First-principles data

HSEsol run on beryllium phosphide (I4_1/acd, no. 142) finished: unit cell volume = 2070 Å³, number of atoms in the cell = 160
r2SCAN run on Na3Ti3Mo4Si4N16 (P-3m1, no. 164) finished: unit cell volume = 317.1 Å³, number of formula units Z = 1, volume per atom = 10.57 Å³
r2SCAN+rVV10 run on PdTeBr2 (P-1, no. 2) finished: cell volume (Z = 2) = 214.6 Å³
r2SCAN run on YbRh3B2 (P6/mmm, no. 191) finished: cell volume (Z = 1) = 77.82 Å³